Computed values

- Hg₂TeBr₃ (P2₁/c), In dopant on a Hg site (4-fold site), 12.5% In-doped: r2SCAN+D3(BJ) ⟨d_NN⟩ (dopant site, 4-fold coordination) 2.622 Å, ΔV_atom/V_atom 3.522 %